First-principles data

Task: estimate the r2SCAN+rVV10 result for Ba2ZnZrTe5 (Cmc21).
Answer: electron m* (∥ a) 0.19 m_0, c-axis electron effective mass 1.4 m_0 and m_e*[010] 13 m_0